Calculated properties

## hexagonal KBa7Ni8O24 [P-6m2, #187]
r²SCAN results
M_tot per f.u.: 0.91 μB